Simulation summary

Calculations on B1 C8 N1 [Pm, #6] with r²SCAN+rVV10 yield an exfoliation energy of 22.5 meV/Å², a depth of a free layer's highest filled level below the vacuum's of 4.13 eV, a net moment of a free layer of 0 μB per nm², a calculated excess of a free layer's band gap over the crystal's of 0.00 eV and a step in the vacuum level across a free layer of 0.00 eV.
Calculations on Nb1 O5 V1 [Cmcm, #63] with r²SCAN+rVV10 yield an exfoliation energy of 22.2 meV/Å².
With r²SCAN+rVV10, we obtain for BeHCl [Cmc21] an exfoliation energy of 12.2 meV/Å², a depth of a free layer's highest filled level below the vacuum's of 8.05 eV, a net moment of a free layer of 0 μB per nm², a calculated excess of a free layer's least direct gap over its band gap of 0.14 eV and a calculated excess of a free layer's band gap over the crystal's of 0.24 eV.
Calculations on F1 Fe1 O1 [Pmmn, #59] with r²SCAN+rVV10 yield an exfoliation energy of 28.0 meV/Å² and an exfoliation energy without the dispersion term of 10.4 meV/Å².
Calculations on LiCdI3 [P3m1] with vdW-DF3-opt2 yield an exfoliation energy of 17.2 meV/Å².
With r²SCAN+rVV10, we obtain for MgSb2Te4 [C2/m] an exfoliation energy of 24.1 meV/Å² and an exfoliation energy without the dispersion term of 10.0 meV/Å².
Calculations on Al2 Bi3 Br9 Te3 [Cm, #8] (orbitals: Al Bi Br Te) with r²SCAN+D4 yield an exfoliation energy of 24.3 meV/Å², a share of Al s at the top of a free layer's filled states of 0.0 %, a share of Al p at the top of a free layer's filled states of 0.0 %, a share of Bi s at the top of a free layer's filled states of 0.0 %, a share of Bi p at the top of a free layer's filled states of 0.0 % and a share of Br s at the top of a free layer's filled states of 0.0 %.
Calculations on Ga1 I1 Te1 [R3m, #160] with r²SCAN yield an exfoliation energy of 4.8 meV/Å².
Calculations on Lu(OH)2Br [P21/m] with r²SCAN+D4 yield an exfoliation energy of 33.0 meV/Å², a depth of a free layer's highest filled level below the vacuum's of 6.82 eV, a net moment of a free layer of 0 μB per nm², a calculated excess of a free layer's least direct gap over its band gap of 0.00 eV and a calculated excess of a free layer's band gap over the crystal's of -0.56 eV.
With r²SCAN+rVV10, we obtain for AuInSe2 [Pccm] an exfoliation energy of 19.1 meV/Å².
With r²SCAN+rVV10, we obtain for H6 Hf1 Na2 O6 [R$\bar{3}$, #148] an exfoliation energy of 32.2 meV/Å², a depth of a free layer's highest filled level below the vacuum's of 5.89 eV, a net moment of a free layer of 0 μB per nm², a calculated excess of a free layer's least direct gap over its band gap of 0.00 eV and a calculated excess of a free layer's band gap over the crystal's of -0.38 eV.
With r²SCAN+rVV10, we obtain for Br1 Cr1 Te1 [Pmmn, #59] an exfoliation energy of 17.0 meV/Å².
Calculations on Br2 Cr1 I1 [C2/m, #12] with r²SCAN+rVV10 yield an exfoliation energy of 13.6 meV/Å².
With r²SCAN+rVV10, we obtain for Br2 Zr1 [P6$_3$/mmc, #194] an exfoliation energy of 17.0 meV/Å².
With r²SCAN+rVV10, we obtain for Te3 Zr1 [P2$_1$/m, #11] an exfoliation energy of 23.2 meV/Å² and an exfoliation energy without the dispersion term of 6.9 meV/Å².
Calculations on B1 Se1 [R3m, #160] with r²SCAN+rVV10 yield an exfoliation energy of 17.0 meV/Å².